Simulation summary

At the HSE06+D3 level, HgLiI$_3$ (space group Cmc2$_1$) shows a formation energy of -0.76 eV per atom.

According to r2SCAN+rVV10, Be$_2$ZnTe$_3$ (space group Cmc2$_1$) has a formation energy of -0.48 eV per atom.

At the r2SCAN meta-GGA level, RbRh(SeO4)2 (space group R-3) shows a formation energy of -0.97 eV per atom.

According to r2SCAN meta-GGA, Au$_4$V (space group I4/m) has a formation energy of -0.09 eV per atom.

According to r2SCAN meta-GGA, UNF (space group P4/nmm) has a formation energy of -2.77 eV per atom.

According to vdW-DF2, TaV3Ga2C2 (space group P3m1) (remark: doubtful: it includes the strain energy of another functional's geometry) has a formation energy of -0.36 eV per atom.

At the r2SCAN+D4 level, NiDySb (space group F$\bar{4}$3m) shows a formation energy of -1.02 eV per atom.

According to r2SCAN+U, MoEuO$_4$ (space group I4$_1$/a) has a formation energy of -2.68 eV per atom.

According to SevenNet-l3i5 (machine-learned potential), CsO$_4$Br (space group F$\bar{4}$3m) has a formation energy of -0.39 eV per atom.

At the r2SCAN meta-GGA level, NiGd$_3$ (space group Pnma) shows a formation energy of -0.16 eV per atom.

According to DFT-LDA, Al$_3$N$_2$Sb (space group P3m1) has a formation energy of -0.93 eV per atom.

At the r2SCAN meta-GGA level, HfIn$_2$CaO$_6$ (space group R3) shows a formation energy of -2.69 eV per atom.

According to r2SCAN meta-GGA, Rh$_2$ZrHfSb$_2$ (space group Pm) has a formation energy of -1.10 eV per atom.

According to PET-OMat-S (machine-learned potential), Mo$_3$TiS$_2$Se$_4$Te$_2$ (space group P3m1) (remark: doubtful: it includes the strain energy of another functional's geometry) has a formation energy of -0.64 eV per atom.

According to DFT-LDA, KIBr$_2$ (space group P6$_3$/mmc) has a formation energy of -1.33 eV per atom.

At the r2SCAN meta-GGA level, Ce2PtSi2 (space group C2/m) shows a formation energy of -1.02 eV per atom.